Computed values

zinc-blende ZnO, +1.2% uniaxial strain along [001] by Tersoff (force field) -> strain energy per atom 0.614 meV atom⁻¹, uniaxial tensile stress (negative in compression) 1.474 GPa
wolframite-type ScNbO4, +2% biaxial strain in the (001) plane by GGA-PBEsol -> strain energy per atom 8.002 meV atom⁻¹, avg. in-plane stress (+ = tension) 5.410 GPa
Cs2UO2Cl4 (C2/m, monoclinic), +4.5% biaxial strain in the (010) plane by r2SCAN+SOC -> strain energy per atom 9.048 meV atom⁻¹, avg. in-plane stress (+ = tension) 1.004 GPa
3R-InSe, -1% uniaxial strain along [1-100] by rVV10 -> strain energy per atom 0.473 meV atom⁻¹, uniaxial tensile stress (negative in compression) -0.493 GPa
NbAu5 (Cmmm, orthorhombic), -1.6% uniaxial strain along [001] by MACE-MPA-0 (machine-learned potential) (remark: doubtful: it relaxed to a cell whose proportions differ from the given one's by over 8%) -> strain energy per atom 0.827 meV atom⁻¹, uniaxial tensile stress (negative in compression) -0.890 GPa
K2CuAuCl6 (I4/mmm, tetragonal), +1.5% biaxial strain in the (001) plane by GGA-PBEsol -> strain energy per atom 1.430 meV atom⁻¹, avg. in-plane stress (+ = tension) 0.828 GPa
Te2I (C2/m, monoclinic), +4.5% shear strain between [001] and [010] by rev-vdW-DF2 -> strain energy per atom 3.232 meV atom⁻¹, shear stress τ 0.602 GPa
InGaAsP (P-4m2, tetragonal), +0.75% uniaxial strain along [001] by r2SCAN+D3(BJ)-ATM -> strain energy per atom 0.318 meV atom⁻¹, uniaxial tensile stress (negative in compression) 0.571 GPa